DFT-r2SCAN gives SrIn<sub>2</sub>Ge in P2<sub>1</sub>/m, no. 11 a hyperbolic bandwidth of 0.00 eV and an interband ε<sub>2</sub> averaged over 800–2500 nm of 33. DFT-r2SCAN predicts that BaAu<sub>4</sub>In<sub>2</sub>Al in R-3m, no. 166 has a hyperbolic bandwidth of 0.06 eV and an interband ε<sub>2</sub> averaged over 800–2500 nm of 39. DFT-r2SCAN predicts that Sc2CuAu in P4/mmm has a hyperbolic bandwidth of 0.00 eV and an interband ε<sub>2</sub> averaged over 800–2500 nm of 20. DFT-r2SCAN predicts that Sc2Pd2Ag in P4/mbm has a hyperbolic bandwidth of 0.00 eV and an interband ε<sub>2</sub> averaged over 800–2500 nm of 34. DFT-r2SCAN gives Nb2V2Mo3 in C2/m a hyperbolic bandwidth of 0.00 eV and an interband ε<sub>2</sub> averaged over 800–2500 nm of 59. r2SCAN+rVV10 gives SrCaBi in P4/nmm a hyperbolic bandwidth of 0.02 eV and an interband ε<sub>2</sub> averaged over 800–2500 nm of 4.9. DFT-r2SCAN predicts that Ce<sub>2</sub>CoRu in Pmmn, no. 59 has a hyperbolic bandwidth of 0.00 eV and an interband ε<sub>2</sub> averaged over 800–2500 nm of 25. DFT-r2SCAN gives LaPdPt<sub>2</sub> in R-3m, no. 166 a hyperbolic bandwidth of 0.00 eV and an interband ε<sub>2</sub> averaged over 800–2500 nm of 35. DFT-r2SCAN predicts that Ti<sub>4</sub>Fe<sub>3</sub>Pd in P4/mmm, no. 123 has a hyperbolic bandwidth of 0.00 eV and an interband ε<sub>2</sub> averaged over 800–2500 nm of 32. DFT-r2SCAN predicts that Nb12PdIn3 in Pmmm has a hyperbolic bandwidth of 0.00 eV and an interband ε<sub>2</sub> averaged over 800–2500 nm of 59. DFT-r2SCAN gives SrPd<sub>2</sub>InGa<sub>2</sub> in P-3m1, no. 164 a hyperbolic bandwidth of 0.27 eV and an interband ε<sub>2</sub> averaged over 800–2500 nm of 26. DFT-r2SCAN predicts that HfZrSi in P-62m, no. 189 has a hyperbolic bandwidth of 0.00 eV and an interband ε<sub>2</sub> averaged over 800–2500 nm of 25. DFT-r2SCAN gives YB4 in P4/mbm a hyperbolic bandwidth of 0.00 eV and an interband ε<sub>2</sub> averaged over 800–2500 nm of 28. DFT-r2SCAN gives Ag<sub>2</sub>AlSn in P4/mmm, no. 123 a hyperbolic bandwidth of 0.00 eV and an interband ε<sub>2</sub> averaged over 800–2500 nm of 43. DFT-r2SCAN gives La2Pd3ZnGa4 in P-4m2 a hyperbolic bandwidth of 0.00 eV and an interband ε<sub>2</sub> averaged over 800–2500 nm of 36. DFT-r2SCAN predicts that Ta4Nb5Pd in P4/mmm has a hyperbolic bandwidth of 0.00 eV and an interband ε<sub>2</sub> averaged over 800–2500 nm of 51. DFT-r2SCAN gives Ca2Ni3Zn2 in C2/m a hyperbolic bandwidth of 0.00 eV and an interband ε<sub>2</sub> averaged over 800–2500 nm of 35. DFT-r2SCAN gives ZrTi<sub>2</sub>Rh<sub>2</sub>In<sub>3</sub> in Amm2, no. 38 a hyperbolic bandwidth of 0.00 eV and an interband ε<sub>2</sub> averaged over 800–2500 nm of 49. r2SCAN+rVV10 predicts that La<sub>2</sub>YHfAs<sub>4</sub> in P2/m, no. 10 has a hyperbolic bandwidth of 0.00 eV and an interband ε<sub>2</sub> averaged over 800–2500 nm of 2.7. DFT-r2SCAN gives HfTaCAs in P-3m1, no. 164 a hyperbolic bandwidth of 0.00 eV and an interband ε<sub>2</sub> averaged over 800–2500 nm of 41. DFT-r2SCAN gives ThMgZn in P-62m, no. 189 a hyperbolic bandwidth of 0.00 eV and an interband ε<sub>2</sub> averaged over 800–2500 nm of 62. DFT-r2SCAN predicts that Pd<sub>8</sub>SnTe<sub>2</sub> in C2/m, no. 12 has a hyperbolic bandwidth of 0.00 eV and an interband ε<sub>2</sub> averaged over 800–2500 nm of 44. DFT-r2SCAN gives Mg<sub>2</sub>Ag<sub>7</sub> in Cmcm, no. 63 a hyperbolic bandwidth of 0.00 eV and an interband ε<sub>2</sub> averaged over 800–2500 nm of 27. DFT-r2SCAN gives GaAl<sub>3</sub> in I4/mmm, no. 139 a hyperbolic bandwidth of 0.00 eV and an interband ε<sub>2</sub> averaged over 800–2500 nm of 54. DFT-r2SCAN predicts that Sc<sub>8</sub>AsP<sub>3</sub>Se<sub>4</sub> in R-3m, no. 166 has a hyperbolic bandwidth of 0.18 eV and an interband ε<sub>2</sub> averaged over 800–2500 nm of 4.0. DFT-r2SCAN predicts that Y<sub>2</sub>Pd<sub>3</sub>PtIn<sub>2</sub> in P3m1, no. 156 has a hyperbolic bandwidth of 0.00 eV and an interband ε<sub>2</sub> averaged over 800–2500 nm of 30. DFT-r2SCAN predicts that YNi<sub>4</sub>Ga in P-6m2, no. 187 has a hyperbolic bandwidth of 0.00 eV and an interband ε<sub>2</sub> averaged over 800–2500 nm of 51. DFT-r2SCAN predicts that Pd2PtAl2 in Cmc21 has a hyperbolic bandwidth of 0.00 eV and an interband ε<sub>2</sub> averaged over 800–2500 nm of 36. DFT-r2SCAN gives BaMgIrSi in P4/nmm, no. 129 a hyperbolic bandwidth of 0.00 eV and an interband ε<sub>2</sub> averaged over 800–2500 nm of 23. DFT-r2SCAN gives Ba<sub>2</sub>Pt<sub>4</sub>InGa<sub>3</sub> in P-4m2, no. 115 a hyperbolic bandwidth of 0.00 eV and an interband ε<sub>2</sub> averaged over 800–2500 nm of 36. DFT-r2SCAN gives BaAg<sub>2</sub>Sn<sub>2</sub> in I4/mmm, no. 139 a hyperbolic bandwidth of 0.00 eV and an interband ε<sub>2</sub> averaged over 800–2500 nm of 23. DFT-r2SCAN predicts that La<sub>2</sub>Mg<sub>3</sub>Cu<sub>9</sub> in C222, no. 21 has a hyperbolic bandwidth of 0.00 eV and an interband ε<sub>2</sub> averaged over 800–2500 nm of 47.